[PET-OMAD-S (machine-learned potential)] LaAg3In2 (space group P6_3/mmc, hexagonal): ΔH_f = -0.27 eV/atom
[r2SCAN] La2PdGa12 (space group P4/nbm, tetragonal): ΔH_f = -0.50 eV/atom
[r2SCAN] Mg3O2 (space group P-3m1, trigonal): ΔH_f = -2.21 eV/atom
[r2SCAN] TlTaO4 (space group P2/c, monoclinic): ΔH_f = -2.16 eV/atom
[MACE-MPA-0 (machine-learned potential)] Ga4BP4Sb (space group R3m, rhombohedral): ΔH_f = -0.13 eV/atom
[r2SCAN] Th7Co3 (space group P6_3mc, hexagonal): ΔH_f = -0.14 eV/atom
[r2SCAN] La5Rh3 (space group P4/ncc): ΔH_f = -0.66 eV/atom
[HSE06] β-RbCuC2: ΔH_f = 0.24 eV/atom
[r²SCAN+rVV10] C8H12Br2O (space group P-1, triclinic): ΔH_f = -0.19 eV/atom
[optB86b-vdW] InGa6N5As2 (space group R3m, rhombohedral) (remark: doubtful: it includes the strain energy of another functional's geometry): ΔH_f = -0.29 eV/atom
[r2SCAN] Cu2Hf2O5 (space group Immm, orthorhombic): ΔH_f = -2.42 eV/atom
[r2SCAN] Na2CaO2 (space group P-3m1, trigonal): ΔH_f = -2.04 eV/atom
[r2SCAN] ThOs2B2 (space group Fddd, orthorhombic): ΔH_f = -0.57 eV/atom
[r²SCAN+rVV10] Y5SnTe4 (space group I4/m, tetragonal): ΔH_f = -1.48 eV/atom
[r²SCAN+rVV10] Tl3Ba2UTe6 (space group C2/m): ΔH_f = -1.07 eV/atom
[r2SCAN] Ga4GeSb2Te (space group Cm, monoclinic): ΔH_f = -0.20 eV/atom
[r²SCAN+SOC] V2RhPd2 (space group I4/mmm, tetragonal) (remark: doubtful: it includes the strain energy of another functional's geometry): ΔH_f = -0.33 eV/atom
[RPA@r²SCAN] YSeF (space group P6_3/mmc, hexagonal): ΔH_f = -3.14 eV/atom
[r2SCAN] Pt2CuZn8 (space group Immm, orthorhombic): ΔH_f = -0.30 eV/atom
[PET-OMat-S+D3(BJ) (machine-learned potential)] Ti2PtNiSi2 (space group R3m, rhombohedral): ΔH_f = -0.84 eV/atom
[r2SCAN] U3Fe2Si7 (space group Cmmm): ΔH_f = -0.43 eV/atom
[HSE06] Ta2Pd (space group Fmmm, orthorhombic) (remark: doubtful: it includes the strain energy of another functional's geometry): ΔH_f = -0.30 eV/atom
[r2SCAN] HfNbZr2Ti4As4 (space group Amm2, orthorhombic): ΔH_f = -0.99 eV/atom
[r2SCAN] Nb4AuSnC2 (space group P-6m2, hexagonal): ΔH_f = -0.48 eV/atom
[r2SCAN] Ni9Ga2S2 (space group I-4m2, tetragonal): ΔH_f = -0.33 eV/atom
[r2SCAN] LiYMgWN4 (space group Pna2_1, orthorhombic): ΔH_f = -1.18 eV/atom
[PBEsol] ScCu4In (space group F-43m, cubic): ΔH_f = -0.30 eV/atom
[r²SCAN+rVV10] PbBiO2(NO3) (space group Cm): ΔH_f = -1.02 eV/atom
[r2SCAN] ordered Ta2.5Nb0.5W2 (space group P4/mmm, tetragonal): ΔH_f = -0.08 eV/atom
[LAK] AgTlSnClF5 (space group P1, triclinic) (remark: doubtful: it includes the strain energy of another functional's geometry): ΔH_f = -2.24 eV/atom
[r2SCAN] SbO2 (space group Pnna, orthorhombic): ΔH_f = -1.49 eV/atom; vs experiment: Sb2O4 (cervantite, Pna21): formation enthalpy -907.5 kJ/mol, or -1.568 eV/atom (298.15 K)
[r2SCAN] Y2CdF8 (space group C2/m, monoclinic): ΔH_f = -3.91 eV/atom